DFT results

compound  space group  functional  result
KLaO2  No. 160  PET-OMat-S (machine-learned potential)  volume of the conventional unit cell (hexagonal axes) 231.4 Å³; number of atoms in the cell 12; volume per atom 19.28 Å³
Hf3ZrO8  No. 111  PET-OMat-S+D3(BJ) (machine-learned potential)  volume of the conventional unit cell 133.1 Å³; number of formula units Z 1
MoRu2Al6  No. 69  DFT-r2SCAN  volume of the conventional unit cell 511.5 Å³; number of atoms in the cell 36; volume per atom 14.21 Å³
GeTiO4  No. 14  DFT-PBEsol  volume of the conventional unit cell (Z = 2) 118.8 Å³
TaRu2Co3  No. 156  MACE-MPA-0 (machine-learned potential)  volume of the conventional unit cell (6 atoms) 79.13 Å³
LiV3Os4  Im-3m  DFT-r2SCAN  volume of the conventional unit cell 210.6 Å³; number of formula units Z 2
K4CdP2  No. 166  DFT-r2SCAN  volume of the conventional unit cell (hexagonal axes) 758.3 Å³; number of atoms in the cell 21; volume per atom 36.11 Å³
WN2  Fd-3m  DFT-PBEsol  volume of the conventional unit cell 613.2 Å³; number of atoms in the cell 24
La3CeCu2O8  No. 38  DFT-PBEsol  volume of the conventional unit cell (28 atoms) 380.8 Å³; volume per atom 13.60 Å³
SrSn2  No. 164  SG4  volume of the conventional unit cell (Z = 1) 95.65 Å³; volume per atom 31.88 Å³
Si3GeC4  No. 156  DFT-PBEsol  volume of the conventional unit cell (8 atoms) 85.72 Å³
HfSi3C4  No. 156  DFT-PBEsol  volume of the conventional unit cell (8 atoms) 93.61 Å³
YLuAl2O6  No. 121  DFT-r2SCAN  volume of the conventional unit cell 198.4 Å³; number of formula units Z 2
MgNiAl6V8O32  No. 146  r2SCAN+rVV10  volume of the conventional unit cell (hexagonal axes) 1773 Å³; number of atoms in the cell 144
Hf6ZrTiN2  No. 225  DFT-PBEsol  volume of the conventional unit cell 698.7 Å³; number of formula units Z 4
W2ReB  No. 62  DFT-r2SCAN  volume of the conventional unit cell 208.0 Å³; number of atoms in the cell 16
Mg4Rh3Ag  No. 166  DFT-r2SCAN  volume of the conventional unit cell (hexagonal axes) 367.7 Å³; number of atoms in the cell 24
PdAg3Co2Sn2  Pm  DFT-PBE  volume of the conventional unit cell 134.8 Å³; number of formula units Z 1
CrGa4  Im-3m  DFT-PBEsol  volume of the conventional unit cell (Z = 2) 173.7 Å³
chalcopyrite copper gallium telluride  No. 122  r2SCAN+D4  volume of the conventional unit cell (Z = 4) 431.4 Å³
C54 niobium disilicide  No. 70  AM05  volume of the conventional unit cell (24 atoms) 343.6 Å³; volume per atom 14.32 Å³
WNbMo2  P2/m  DFT-PBEsol  volume of the conventional unit cell 63.57 Å³; number of formula units Z 1
C15 ZrCr2  -  revPBE  volume of the conventional unit cell (24 atoms) 368.9 Å³; volume per atom 15.37 Å³
GdRh5  P6/mmm  DFT-PBEsol  volume of the conventional unit cell (Z = 1) 98.56 Å³